Crystal, Space group, Functional, Remark, Result
PbSi4O9, P-6c2, MACE-MPA-0 (machine-learned potential), -, volume of the conventional unit cell (Z = 2) 346.4 Å³; volume per atom 12.37 Å³
Zr2CN, P3m1, PET-OMAD-S (machine-learned potential), -, unit-cell volume (Z = 3) 147.1 Å³
SrLaNi2N2, P-4m2, PET-OMat-S (machine-learned potential), -, unit cell volume 101.0 Å³; number of atoms in the cell 6
TaVGe, Imma, PET-OMat-S (machine-learned potential), -, unit cell volume (12 atoms) 183.9 Å³; volume per atom 15.33 Å³
PaTlSe3, Pnma, r2SCAN+rVV10, -, unit cell volume 606.6 Å³; number of atoms in the cell 20; volume per atom 30.33 Å³
diaspore-type ScO2H, -, r2SCAN+rVV10, -, unit cell volume (Z = 4) 156.5 Å³
Pd2HoGe, Pnma, r2SCAN, -, conventional cell volume 288.0 Å³; number of atoms in the cell 16
NiCuZn4Se8, F-43m, PET-OMat-S (machine-learned potential), -, unit cell volume 1164 Å³; number of atoms in the cell 56; volume per atom 20.79 Å³
TaCu2RbSe4, Ama2, r2SCAN+rVV10, -, volume of the unit cell (32 atoms) 831.7 Å³
Al2Zn3Se6, R3, r2SCAN+rVV10, -, conventional cell volume (hexagonal axes) 775.8 Å³; number of formula units Z 3
Ti3NbC3N, Amm2, r2SCAN+D3(BJ)-ATM+SOC, -, unit cell volume 163.2 Å³; number of formula units Z 2
Sn3PbCs4, Cc, r2SCAN, -, unit cell volume (32 atoms) 1594 Å³
Zn3Mg2S5, R3m, BEEF-vdW, -, unit-cell volume (hexagonal axes) 646.1 Å³; number of atoms in the cell 30; volume per atom 21.54 Å³
HfTlCsF6, P-3, r2SCAN, -, volume of the conventional unit cell 333.5 Å³; number of formula units Z 2; volume per atom 18.53 Å³
Li4KNBr2, R-3m, r2SCAN, -, "cell volume V (hexagonal axes, Z = 3) 437.9 Å³; volume per atom 18.24 Å³"
Zn3Hg3Se2S2Te2, Cm, Stillinger-Weber (force field), -, cell volume (24 atoms) 628.7 Å³; volume per atom 26.19 Å³
Hf4WC5, R-3m, PBE, -, cell volume (hexagonal axes) 355.7 Å³; number of formula units Z 3; volume per atom 11.86 Å³
AlGaLa2Si4, Amm2, r2SCAN, -, unit-cell volume (16 atoms) 326.9 Å³; volume per atom 20.43 Å³
La3AlS6, R3, HSE06, -, "volume of the conventional unit cell (hexagonal axes, 30 atoms) 762.9 Å³"
Ag32VSc31, Im-3m, r2SCAN, -, unit cell volume 2537 Å³; number of formula units Z 2
Ni3Pt3Co, Imm2, EAM (force field), -, volume of the unit cell 174.6 Å³; number of formula units Z 2
KMg3PdAs3O12, C2/c, r2SCAN, -, unit cell volume (Z = 4) 977.6 Å³
Zn2Mg2SeTe3, P-4m2, PBEsol, -, unit cell volume 232.0 Å³; number of formula units Z 1
Ga4Se3S, P3m1, PBE+D3(BJ), -, unit cell volume 189.0 Å³; number of formula units Z 1; volume per atom 23.63 Å³
SnGe2Se2Te, Immm, PBE, -, unit cell volume 313.4 Å³; number of atoms in the cell 12; volume per atom 26.11 Å³
InTlCuAgSe4, I-4, PBEsol, -, unit cell volume (Z = 2) 418.5 Å³
Al4TeSe2S, P3m1, PET-OMAD-S+D3(BJ) (machine-learned potential), -, cell volume V 190.9 Å³; number of formula units Z 1
IrSb2, P21/c, r2SCAN, -, unit-cell volume 268.4 Å³; number of atoms in the cell 12; volume per atom 22.37 Å³
L21 AlMn2V, -, BLYP, doubtful, cell volume 202.5 Å³; number of atoms in the cell 16
VZr27Te26, P-6m2, r2SCAN, -, unit cell volume (Z = 1) 1308 Å³
GeHfO3, Pm-3m, HSE06, -, volume of the conventional unit cell 66.82 Å³; number of formula units Z 1
PtCaSi, P2_1/c, r2SCAN, -, conventional cell volume 238.6 Å³; number of formula units Z 4